monoclinic Al₃GaGeSb₂Te [Cm, #8] / HSE06 / average bond length from Ga to its 4 closest atoms 2.644 angstrom / average bond length from Al to its 4 closest atoms 2.634 angstrom
orthorhombic In₃Ga₃P₄As₂ [C222, #21], (2+2) SL / HSE06 / average bond length from Ga to its 4 closest atoms 2.429 angstrom